Computed values

r2SCAN predicts that MoCrIr2 (space group Pmm2) has a net moment of 0.00 μB/formula unit.

r2SCAN gives Li2SrCr2Se5 (space group C2/m) (remark: the magnetic order is undecided) a net moment of 6.0 μB/formula unit.